According to AMSET without the carriers' screening of phonons (r²SCAN's bands fitted to HSE06's, with spin-orbit coupling), BaGe2As2 in P42mc (temperature: 300, bands: hse06, carriers: holes, doping: 19) has a Seebeck coefficient calculated with AMSET at 300 K and a hole concentration of 10¹⁹ cm⁻³ of 152 μV K⁻¹, an AMSET-calculated p-type power factor maximized over carrier concentration at 300 K of 4.0 μW/(cm K²), a doping-optimised p-type AMSET power factor along the most favourable axis at 300 K of 4.0 μW/(cm K²), an AMSET p-type PF_best/PF_worst at 300 K and the optimal doping for the best axis of 1.0 and a maximum p-type thermoelectric figure of merit at 300 K (assumed κL) of 0.11. According to AMSET (r²SCAN's bands fitted to HSE06's, with spin-orbit coupling), PbS₅ in P2₁/m, no. 11 (temperature: 300, bands: hse06, carriers: holes, doping: 19) has a Seebeck coefficient calculated with AMSET at 300 K and a hole concentration of 10¹⁹ cm⁻³ of 227 μV K⁻¹, an AMSET-calculated p-type power factor maximized over carrier concentration at 300 K of 7.1 μW/(cm K²), a doping-optimised p-type AMSET power factor along the most favourable axis at 300 K of 13.2 μW/(cm K²), an AMSET p-type PF_best/PF_worst at 300 K and the optimal doping for the best axis of 4.8 and a maximum p-type thermoelectric figure of merit at 300 K (assumed κL) of 0.18.